First-principles data

Crystal & Symmetry & Method & Result \\
\hline
CaZrSiGeO7 & P1 & GGA-PBEsol & unit cell volume 143.0 Å³; number of atoms in the cell 11 \\
HfTiO4 & I-4m2 & MS-PBEl & unit cell volume (12 atoms) 154.2 Å³ \\